DFT results

PW91 run on Sn5SiGe6 (space group P31m, no. 157) finished: cell volume V = 342.8 Å³, number of atoms in the cell = 12
r2SCAN+D4 run on LiCuS (space group F-43m) finished: unit cell volume = 166.9 Å³, number of atoms in the cell = 12
r2SCAN run on Li2Mn4Au3 intermetallic (space group Aem2, no. 39) finished: cell volume (Z = 4) = 559.8 Å³, volume per atom = 15.55 Å³
r2SCAN run on LaGaOSe2 (space group Aem2) finished: unit cell volume (Z = 4) = 433.8 Å³
PBEsol run on Mg2CoPtSb2 (space group P-4m2) finished: unit cell volume (Z = 1) = 115.2 Å³
PET-OMat-S (machine-learned potential) run on Ta4Mn intermetallic (space group P-1, no. 2) finished: cell volume V (Z = 1) = 84.07 Å³
PBEsol run on RhCo intermetallic (space group C2/m, no. 12) finished: cell volume (8 atoms) = 96.32 Å³, volume per atom = 12.04 Å³
vdW-DF2 run on HfRuIrAl (space group F-43m) finished: unit cell volume (Z = 4) = 263.5 Å³
optB88-vdW run on YRu intermetallic (space group P63/mmc, no. 194) finished: volume of the unit cell (4 atoms) = 91.58 Å³, volume per atom = 22.89 Å³
r2SCAN+U run on Mg5Ni2O8 (magnesium nickel oxide) (space group Immm, no. 71) finished: cell volume V = 288.3 Å³, number of atoms in the cell = 30
r2SCAN+rVV10+SOC run on Ga2AlN3 (gallium aluminum nitride) (space group Imm2, no. 44) finished: cell volume V = 131.9 Å³, number of atoms in the cell = 12
r2SCAN+D3(BJ) run on Cd2SbAsBr2 (space group Pm, no. 6) finished: volume of the unit cell (Z = 1) = 185.0 Å³
r2SCAN run on BiF3 (bismuth trifluoride) (space group Pmmn, no. 59) finished: unit-cell volume (Z = 2) = 100.9 Å³
r2SCAN run on BaSr2Be6Al3As9 (space group P63, no. 173) finished: cell volume = 866.0 Å³, number of atoms in the cell = 42
vdW-DF-cx run on hcp titanium finished: unit cell volume (2 atoms) = 33.52 Å³, volume per atom = 16.76 Å³
r2SCAN run on AuRhGeS4 (space group Imma, no. 74) finished: volume of the unit cell = 519.3 Å³, number of atoms in the cell = 28
rVV10 run on SnSi2Ge3 (space group Cm, no. 8) finished: cell volume (12 atoms) = 301.3 Å³, volume per atom = 25.10 Å³
HSE06+D3 run on AlB2N3 (space group P-62m, no. 189) finished: volume of the conventional unit cell = 69.90 Å³, number of formula units Z = 1
r2SCAN+rVV10 run on Be2PH (space group Pm, no. 6) finished: volume of the unit cell = 87.92 Å³, number of atoms in the cell = 8, volume per atom = 10.99 Å³
GFN1-xTB (tight binding) run on fcc ruthenium finished: volume of the unit cell (4 atoms) = 56.19 Å³
r2SCAN+rVV10 run on Be (beryllium) (space group P63/mmc, no. 194) finished: unit cell volume = 15.83 Å³, number of atoms in the cell = 2, volume per atom = 7.913 Å³
HSEsol run on BaMg16Zn15Te32 (barium magnesium zinc telluride) (space group C2, no. 5) finished: cell volume V (Z = 2) = 3986 Å³
OFR2 run on CoPdPt2N (cobalt palladium platinum nitride) (space group P4/mmm, no. 123) finished: conventional cell volume = 64.48 Å³, number of atoms in the cell = 5, volume per atom = 12.90 Å³
PET-OMat-S (machine-learned potential) run on AgCdAlSe3 (silver cadmium aluminum selenide) (space group Cm, no. 8) finished: unit-cell volume = 322.2 Å³, number of atoms in the cell = 12
r2SCAN run on HfTiNbPb intermetallic (space group P4mm, no. 99) finished: unit-cell volume = 80.47 Å³, number of atoms in the cell = 4
PBEsol run on Hg2MgSTe2 (space group I-4m2, no. 119) finished: cell volume V (12 atoms) = 371.7 Å³
r2SCAN run on Li3SrCaPN4 (space group P21, no. 4) finished: unit cell volume (20 atoms) = 243.0 Å³, volume per atom = 12.15 Å³
MACE-MPA-0+D3(BJ) (machine-learned potential) run on NaCa2PO (space group P4/mmm, no. 123) finished: volume of the conventional unit cell = 92.96 Å³, number of atoms in the cell = 5
r2SCAN+rVV10 run on PH4Br (phosphonium bromide) (space group P4/nmm, no. 129) finished: cell volume = 152.6 Å³, number of atoms in the cell = 12
SevenNet-l3i5 (machine-learned potential) run on Rb2Sb2Al2O7 (space group P-3m1, no. 164) finished: unit-cell volume (Z = 1) = 246.3 Å³
PBEsol run on GaAlP2 (space group P3m1) finished: unit cell volume = 81.18 Å³, number of formula units Z = 1, volume per atom = 20.30 Å³
Stillinger-Weber (force field) run on hexagonal zinc selenide finished: unit-cell volume = 91.10 Å³, number of formula units Z = 2